Simulation summary

We ran r2SCAN on ordered In₀.₇₅Ga₀.₂₅P [Amm2] ((001) plane strained biaxially by +2.25%, remaining dimensions unchanged) and found that its mh* (harmonic average over directions) is 0.170 mₑ, its strain energy per atom is 11.51 meV/atom and its direction-averaged in-plane stress σip (positive for tension) is 3.263 GPa.
When Pb₂Ti₄O₉F₂ [C2/m] (ε_biax = +1% in the (010) plane) is calculated with GLLB-SC, the mh* (harmonic average over directions) is 2.450 mₑ.
We ran r2SCAN on LiBSe₂ [I-42d] and found that its mh* (harmonic average over directions) is 0.391 mₑ.
We ran vdW-DF2 on HgTa2O6 [P42/mnm] and found that its mh* (harmonic average over directions) is 2.031 mₑ.
When Ga3BP4 [P-4m2] is calculated with vdW-DF, the mh* (harmonic average over directions) is 0.248 mₑ.
We ran r2SCAN on MnGeF₆ [P-1] (remark: doubtful) and found that its mh* (harmonic average over directions) is 4.740 mₑ.
When BaSr2NiSi2O8 [P-3m1] is calculated with PBEsol+U (remark: doubtful), the mh* (harmonic average over directions) is 2.216 mₑ.
When Ag₂Cu₄AsPS₈ [Pm] is calculated with LDA, the mh* (harmonic average over directions) is 0.630 mₑ.
When an atomically thin sheet of MgCd₂Cl₆ [C2/m] (2-layer) is calculated with r2SCAN+D3(BJ), the mh* (harmonic average over directions) is 2.916 mₑ.
When Ag₃AsO₃ [R3c] ((0001) plane strained biaxially by +1.5%, remaining dimensions unchanged) is calculated with LDA, the mh* (harmonic average over directions) is 1.240 mₑ, the strain energy per atom is 4.059 meV/atom and the direction-averaged in-plane stress σip (positive for tension) is 3.026 GPa.
We ran SOGGA11 on Ba₄Si₃O₁₀ [I4/mmm] (remark: doubtful) and found that its mh* (harmonic average over directions) is 1.554 mₑ.
When HfRuTe [F-43m] is calculated with PBEsol (remark: doubtful: the gap is so narrow that the bands may be inverted), the mh* (harmonic average over directions) is 0.276 mₑ.